Calculated properties

SnHf2P (#194); r2SCAN+rVV10; calculated density: 10.37 g/cm^3; decomposition energy (negative if stable): 58 meV atom⁻¹; E_coh: 6.02 eV/atom; Fermi-level density of states: 0.67 per eV per atom
NpCuCsS3 (#63); r2SCAN+rVV10; Cu NQCC (absolute value): 4.26 MHz; highest-frequency Cu NQR line: 2.14 MHz
CrTeCl (#156); r2SCAN+rVV10; calculated density: 4.81 g/cm^3; decomposition energy (negative if stable): 19 meV atom⁻¹; E_coh: 3.46 eV/atom
InPtRh2 (#139); SG4; electronic density of states near the Fermi level (within about 0.2 eV): 1.301 states/eV per atom; average v_F: 2.152 10⁵ m/s
Rb2SiSe3 (#12); r2SCAN+rVV10; VB1–VB2 splitting: 0.08 eV
(0001) AlPdMg2 surface (#194), 4.3 Å slab; mBEEF; calculated band gap: 0.0 eV
Ba2LuO3(O2) (P4/mmm); r²SCAN; average volume per atom: 19 Å^3/atom
Ag7S2ClF2 (#44); r²SCAN; Ag–S nearest-neighbor distance: 2.43 Å; Ag–F nearest-neighbor distance: 2.46 Å; Ag–Cl nearest-neighbor distance: 3.09 Å
Ni7Cu3 (R-3m); GGA-PBEsol; average volume per atom: 11 Å^3/atom
Ti3Ni4Zn2 (P-3m1); r²SCAN (remark: metallic, and in good metals electrons carry most of the heat); B/G ratio: 3.29; longitudinal sound velocity: 5.59 km/s; transverse speed of sound: 2.60 km/s; Debye sound velocity v_D: 2.93 km/s; Debye temperature (Θ_D): 373 K; κ_min: 1.1 W/mK
CsCl-type MgO; r²SCAN; electron Fröhlich coupling constant: 2.10; electron polaron binding energy E_p: 168 meV; electron polaron effective mass: 0.47 m_e; hole Fröhlich coupling constant: 4.61; stabilisation energy of the hole polaron: 384 meV; average ħω_LO: 78 meV
Bi2Na2O2SSe (#99); rVV10; m_h* (harmonic average over directions): 0.848 m_e
Sn5Te6 (#166), single Sn ↔ Te site swap, charge: 0; r2SCAN+rVV10; site-exchange energy for two neighboring atoms: 1.22 eV
tetragonal CuGaS2(110) with a half-Heusler NbFeSb(110) overlayer; r2SCAN+rVV10; separation work: 1.84 J/m^2; shortest interfacial contact distance: 2.33 Å; interface dipole: -1.10 eV
ZnAu14Cr (#38); r²SCAN; ⟨q_Bader⟩(Cr): 0.97 e; ⟨q_Bader⟩(Au): -0.11 e; ⟨q_Bader⟩(Zn): 0.59 e
Ga4Sc5 (#12), fixed Sc5Pb4 cell; HSE; electronic density of states near the Fermi level (within about 0.2 eV): 0.668 states/eV per atom